Calculated properties

Compound & Symmetry & Theory & Remark & Result \\
\hline
Co3TeO8 & No. 13 & r²SCAN+U+rVV10 & - & conventional cell volume (Z = 2) 253.2 Å³; volume per atom 10.55 Å³ \\
K2Ce(PO4)2 & No. 141 & HSEsol & - & conventional cell volume (Z = 4) 809.6 Å³ \\
Au2MgSiS3Se & No. 8 & SG4 & - & conventional cell volume (16 atoms) 336.1 Å³; volume per atom 21.01 Å³ \\
NbRu2 & Fd-3m & HSE12 & - & conventional cell volume 360.7 Å³; number of atoms in the cell 24 \\
Cu3Al2Se4Br & I-4m2 & HSE06+D3 & - & conventional cell volume 424.4 Å³; number of atoms in the cell 20; volume per atom 21.22 Å³ \\
MoReOsC & No. 156 & r2SCAN meta-GGA & - & conventional cell volume (4 atoms) 49.60 Å³ \\
Rh4Pd4Zn6Te & No. 107 & r2SCAN meta-GGA & - & conventional cell volume 440.7 Å³; number of formula units Z 2 \\
Ta4Nb2Mo & No. 65 & r2SCAN meta-GGA & - & conventional cell volume (Z = 2) 253.5 Å³ \\
Mg2TeS & Pna21 & DFT (PBE) & - & conventional cell volume 451.2 Å³; number of atoms in the cell 16 \\
CuGePS & No. 160 & HSE06 hybrid DFT & - & conventional cell volume (hexagonal axes) 227.0 Å³; number of atoms in the cell 12 \\
LaBi2Te2I5 & P21/m & HSE06+D3 & - & conventional cell volume 754.2 Å³; number of atoms in the cell 20 \\
CuAl2-type Ta2Ni & I4/mcm & optB86b-vdW & - & conventional cell volume 185.4 Å³; number of atoms in the cell 12 \\
Cs2MgBr4 & No. 139 & r2SCAN meta-GGA & - & conventional cell volume 519.2 Å³; number of atoms in the cell 14 \\
LiTiRhSn & No. 216 & DFT (PBEsol) & - & conventional cell volume (16 atoms) 240.9 Å³ \\
Ta4Ge3P & No. 166 & PET-MAD-S 1.6 (machine-learned potential) & - & conventional cell volume (hexagonal axes, 24 atoms) 415.6 Å³ \\
Mn3Co2Te6 & No. 148 & HSE06 hybrid DFT & doubtful & conventional cell volume (hexagonal axes, Z = 3) 774.5 Å³ \\